1. Sr2ZrMnO6 (Fm-3m): PBEsol (remark: not the ground state) mean atomic volume 12.2 Å3/atom
2. TiO2(B) (C2/m), Er substituting for Ti (6-fold site), 1 in 12: r²SCAN computed largest energy gap near the Fermi level 1.629 eV, computed energy of the lowest unoccupied state relative to the highest occupied state 0.765 eV [experiment: TiO2 (TiO2 (B), C2/m): band gap 3.0 eV (n-type)]
3. BiNiSbO6 (P42nm): HSE06 computed band gap E_g 1.39 eV
4. Y8NTe3S3 (R-3m, No. 166): r2SCAN+rVV10 real part of the dielectric function at 633 nm 0.28, imaginary part of the dielectric constant at a wavelength of 633 nm 10
5. BaZnSn2S6 (C2/c, No. 15): HSE06 computed smallest direct band-gap energy E_g,dir 2.29 eV, computed electronic band gap E_g with SOC included 2.29 eV, computed minimum direct band gap with spin-orbit coupling 2.29 eV
6. AgAsO4 (C2/c), at 600 K: r²SCAN median group speed of heat-carrying modes in the direction of poorest heat conduction 1.5 km/s, median lifetime of heat-carrying phonons along the direction of lowest thermal conductivity 9.2 ps
7. La3Ga4Cl (I4/mcm, No. 140): HSE06 with spin–orbit coupling relaxation-time-normalized electrical conductivity of the undoped crystal at 300 K 160 ×10¹⁸ per Ω m s, relaxation-time-normalized electrical conductivity of the undoped crystal at 600 K 160 ×10¹⁸ per Ω m s, relaxation-time-normalized electrical conductivity of the undoped crystal at 900 K 150 ×10¹⁸ per Ω m s
8. BiGaO3 (Pmc2_1, No. 26): r²SCAN energy above the convex hull 42 meV per atom, cohesive energy 4.39 eV per atom, mass density 8.44 g/cm3, formation enthalpy with spin-orbit coupling -1.567 eV per atom
9. K2SrTc2O5F2 (P4/nmm, No. 129): r²SCAN compression modulus 108 GPa
10. Mg2AsPO7 (Cm, No. 8): r²SCAN O 2p electron count per atom (filled states) 5.1, band center ε_2p − E_VBM of occupied O states -2.59 eV
11. AgCuF6 (R-3): r²SCAN high-frequency edge of the phonon DOS 569 cm^-1, highest zone-centre LO frequency 569 cm^-1, average phonon frequency 281 cm^-1, Debye temperature θ_D from the average phonon frequency 538 K, largest gap in the vibrational density of states (VDOS) 52 cm^-1, vibrational energy at 0 K 52.2 meV per atom
12. α-GeTe (R3m), B on Ge's site, in the growth that favours it most: r2SCAN+rVV10 with HSE06 band edges formation energy with the Fermi level at midgap 2.22 eV